formula	symmetry	system	functional	theoretical lowest direct bandgap [eV]
tellurium tetraiodide	I4_1/amd	on the r2SCAN+rVV10 structure	CAM-B3LYP	4.62